First-principles data

According to DFT-PBEsol, MnNi3TeSe3 (space group #160) (remark: doubtful: the cells may be in different spin or electronic states, so their differences needn't come from the stated change) has an energy of mixing ΔE_mix (reference states: MnNi3Se4 and MnNi3Te4, both in space group P-43m) of -4.286 meV/atom.